Calculated properties

LDA gives gamma-vanadium dihydride (VH2) (#225) a lowest optical phonon at the zone centre (negative if imaginary) of 1237 cm⁻¹, a mean linear thermal expansion coefficient at 300 K of 4.516 10⁻⁶/K, a mean Grüneisen parameter at 300 K of 1.087, a heat capacity at constant pressure at 300 K of 26.751 J/(mol K) and an entropy at 298.15 K of 26.316 J/(mol K).